Simulation summary

TaC (space group P6₃/mmc) by r²SCAN+rVV10 -> cell volume V 178.9 Å³, number of atoms in the cell 16, volume per atom 11.18 Å³
CaMg₁₄ZnO₁₆ (space group P4/mmm) by r²SCAN -> unit cell volume (32 atoms) 308.8 Å³, volume per atom 9.650 Å³
V₁₂Cr₂SiGe (space group Fm3̄) by PET-OMat-S (machine-learned potential) -> conventional cell volume (64 atoms) 840.0 Å³, volume per atom 13.13 Å³
ThV2Si2C (space group P4/mmm) by r²SCAN -> unit cell volume (6 atoms) 90.72 Å³, volume per atom 15.12 Å³
Rb₈LaFe (space group P3̄m1) by r²SCAN -> cell volume (20 atoms) 1455 Å³
TiMoN₂ (space group P6₃/mmc) by r²SCAN -> volume of the conventional unit cell 77.84 Å³, number of atoms in the cell 8
CoF₃·2H₂O (space group C2/m) by r²SCAN+rVV10 -> cell volume V 179.6 Å³, number of atoms in the cell 20, volume per atom 8.980 Å³
CaMg₂Bi₂ (space group P3̄m1) by BLYP -> cell volume V 160.0 Å³, number of formula units Z 1, volume per atom 32.00 Å³